Formula & Space group & Functional & Result \\
\hline
Al1 B2 N2 P1 & No. 38 & rVV10 & volume of the conventional unit cell (24 atoms) 319.9 Å³ \\
Cs2CrF4 & C2/m & r²SCAN+U & volume of the conventional unit cell (Z = 2) 317.7 Å³ \\
Cd1 S3 Sn1 & No. 148 & DFT (PBE) & volume of the conventional unit cell (hexagonal axes, Z = 6) 685.9 Å³ \\
pyrochlore La2Hf2O7 & Fd-3m & DFT (r2SCAN) & volume of the conventional unit cell (Z = 8) 1250 Å³ \\